First-principles data

a learned potential, quasi-harmonic to first order, at constant pressure, on a structure that the potential relaxed and DFT didn't predicts that Sc2Nb3Sn3B (space group P6_3/mcm) has a molar heat capacity C_p at room temperature using a machine-learning force field of 207.0 J/(mol K). PET-MAD, harmonic (on a structure that the potential relaxed and DFT didn't) gives CsRbSn2Bi2 (space group P-6m2) an upper-to-lower edge frequency ratio of the lowest phonon band gap (machine-learning potential, 1 if no gap) of 1.33, a vibrational zero-point energy calculated with a machine learning force field of 13.9 meV atom⁻¹, a vibrational entropy at 298 K from a machine-learning potential of 323.4 J/(mol K) and a MLIP harmonic C_V(298 K) of 147.6 J/(mol K). a learned potential, harmonic, at constant volume, on a structure that the potential relaxed and DFT didn't gives Li3PS4 (space group P-43m) a MLIP harmonic C_V(298 K) of 164.8 J/(mol K). DFT (PBEsol) predicts that LaRu2P2 (space group I4/mmm) has a min. optical phonon freq. at Γ (imag. as negative) of 100.9 cm-1, a coefficient of linear expansion at room temperature averaged over the three principal axes of 7.391 10⁻⁶/K, an average Grüneisen parameter at room temperature of 1.048, a constant-pressure heat capacity (Cp) at room temperature of 113.90 J/(mol K) and a S(298.15 K) of 147.40 J/(mol K). DFT (PBE) predicts that rocksalt CaS has a coefficient of linear expansion at room temperature averaged over the three principal axes of 14.51 10⁻⁶/K, an average Grüneisen parameter at room temperature of 1.508, a constant-pressure heat capacity (Cp) at room temperature of 47.18 J/(mol K) and a S(298.15 K) of 57.48 J/(mol K). As measured, CaS (Fm-3m) has a linear thermal expansion coefficient of 17 10⁻⁶/K (rock salt, 298 K), a heat capacity of 47.4 J/(mol K) (single crystal, 298 K) and a standard entropy of 56.5 J/(mol K) (B1, 298 K). DFT (PBEsol) gives MgHgSe2 (space group R3m) a min. optical phonon freq. at Γ (imag. as negative) of 31.51 cm-1, a coefficient of linear expansion at room temperature averaged over the three principal axes of 3.361 10⁻⁶/K, an average Grüneisen parameter at room temperature of 0.345, a constant-pressure heat capacity (Cp) at room temperature of 94.76 J/(mol K) and a S(298.15 K) of 165.36 J/(mol K). PET-OMat, harmonic (on a structure that the potential relaxed and DFT didn't) predicts that BaCuSi2O6 (space group Cmcm) has an upper-to-lower edge frequency ratio of the lowest phonon band gap (machine-learning potential, 1 if no gap) of 1.08, a vibrational zero-point energy calculated with a machine learning force field of 77.6 meV atom⁻¹, a vibrational entropy at 298 K from a machine-learning potential of 207 J/(mol K) and a MLIP harmonic C_V(298 K) of 177 J/(mol K). a learned potential, quasi-harmonic to first order, at constant pressure, on a structure that the potential relaxed and DFT didn't predicts that AuScO2 (space group R-3m) has a molar heat capacity C_p at room temperature using a machine-learning force field of 79.2 J/(mol K).